Computed values

tetragonal Pd2AuTl (P4_2/mmc, tetragonal), at a pressure of 4 GPa
functional: r2SCAN meta-GGA
theoretical electronic band gap: 0.00 eV

tetragonal Ti2Ru3Sn (P4/mmm, tetragonal), Sn-119 Moessbauer spectrometry
functional: r2SCAN meta-GGA
Sn isomer shift relative to CaSnO3 or SnO2: 1.21 mm/s
quadrupole splitting ΔE_Q of Sn: 0.65 mm/s
Sn-site V_zz: -7.79 ×10²¹ V/m²
quadrupole asymmetry parameter for tin: 0.00

cubic CaFe4Sb12 (Im-3, cubic)
functional: HSE06 hybrid DFT
remark: perhaps far from converged in the k-mesh
T_Debye: 297 K

monoclinic Rb2Bi2US6 (C2/m, monoclinic)
functional: r2SCAN+rVV10
ΔH_f: -1.17 eV per atom

CoRu3Ni4 (P4/mmm)
functional: PBEsol+DMFT
maximum dynamically screened moment of a d shell in the paramagnetic state: 1.116 μ_B
largest instantaneous d-shell magnetic moment: 1.679 μ_B
quasiparticle mass enhancement: 2.013

monoclinic La4RhIrSe2 (P2/m, monoclinic)
functional: r2SCAN+rVV10
ΔH_f: -1.47 eV per atom

tetragonal Sc5RuZn4 (P4/mmm, tetragonal)
functional: r2SCAN meta-GGA
imaginary part of the interband dielectric function at 0.5 eV: 14
imaginary part of the interband dielectric function at 0.75 eV: 6.2
imaginary part of the interband dielectric function at 1 eV: 9.0
imaginary part of the interband dielectric function at 1.25 eV: 15
imaginary part of the interband dielectric function at 1.5 eV: 19
imaginary part of the interband dielectric function at 2 eV: 15

monoclinic Hf2Fe7 (C2/m, monoclinic)
functional: r2SCAN meta-GGA
DOS at E_F with SOC: 0.54 per eV per atom
cohesion energy calculated with SO coupling: 5.06 eV per atom